Calculated properties

## Y4PdZn3 (space group P4/mmm)
r2SCAN meta-GGA results
interband ε2 (0.5 eV): 38
interband ε2 (0.75 eV): 40
interband ε2 (1 eV): 29
interband ε2 (1.25 eV): 19
interband ε2 (1.5 eV): 15
interband ε2 (2 eV): 13

## Ce₃In (space group Pm3̄m)
r2SCAN meta-GGA results
interband ε2 (3 eV): 12
interband ε2 (5 eV): 7.0

## ZrNb₂Rh₅ (space group Pbam)
r2SCAN meta-GGA results
interband ε2 (3 eV): 27
interband ε2 (5 eV): 13

## ScNiC (space group P4₂/mmc)
r2SCAN meta-GGA results
interband ε2 (0.5 eV): 19
interband ε2 (0.75 eV): 23
interband ε2 (1 eV): 14
interband ε2 (1.25 eV): 20
interband ε2 (1.5 eV): 17
interband ε2 (2 eV): 13